First-principles data

monoclinic Bi14Mo5O36 in C2, O vacancy, site 4c at 0.12 0.78 0.02 | r2SCAN with HSE06 band edges (remark: further charges may be stable) | unpaired electron number in the q = +2 state: 0.00 | unpaired electron number in the q = +1 state: 1
rhombohedral YCo3(0001) slab in R-3m, terminated by half a layer of Co, with Y beneath | DFT (r2SCAN) | atom-projected moment m of the Co atoms closest to the surface: 1.95 Bohr magnetons | atom-projected moment m of the Y atoms closest to the surface: 0.30 Bohr magnetons
La3LuO6 in P3m1 | CHGNet 0.3.0 (machine-learned potential) | average volume per atom: 16 Å3/atom
tetragonal BiCu2InSe4 in I-42m | r2SCAN+rVV10 and r2SCAN | wavenumber of the most intense infrared band: 149 cm^-1 | band strength A of the most intense IR absorption: 376 km/mol | total infrared intensity: 1076 km/mol | largest ωLO among the polar modes: 213 cm^-1